{"compound": "Co5Al2Cu", "space_group": "P3m1", "method": "PET-OMat-S (machine-learned potential)", "unit cell volume (Z = 1) [Å³]": 94.07}
{"compound": "ilmenite-type ZnSnO3", "space_group": "#148", "method": "r2SCANh", "unit cell volume (hexagonal axes, 30 atoms) [Å³]": 339.0}